Computed values

| crystal | theory | remark | optical dielectric constant | static dielectric constant (electronic + ionic) |
|---|---|---|---|---|
| Zr₀.₈₉Hf₀.₁₁O₂ glass | r2SCAN+rVV10 | a learned potential made the glass | 4.69 | 23.9 |
| Se₅₈Sb₃₅Ge₇ glass | r2SCAN+rVV10 | a learned potential made the glass | 10.3 | 27.3 |
| Se₈₀Si₁₅Ge₅ glass | r2SCAN+rVV10 | a learned potential made the glass | 5.62 | 6.99 |
| ZnO-In₂O₃-SnO₂ glass (25 mol% In₂O₃ and 12.5 mol% SnO₂, balance ZnO) | r2SCAN+rVV10 | a learned potential made the glass | 4.44 | 15.9 |